Computed values

## EuIn₂As₂ in P6₃/mmc
LAK results
volume of the unit cell (Z = 2): 294.2 Å³

## LaPt₅P in P4/mmm
HISS+SOC results
volume of the conventional unit cell (Z = 1): 118.5 Å³

## MgZnSSe in Pmm2
PET-OMat-S (machine-learned potential) results
cell volume V: 93.59 Å³
number of formula units Z: 1
volume per atom: 23.40 Å³

## WSi₂C₃ in Cmc2₁
r2SCAN results
unit cell volume: 262.9 Å³
number of formula units Z: 4
volume per atom: 10.96 Å³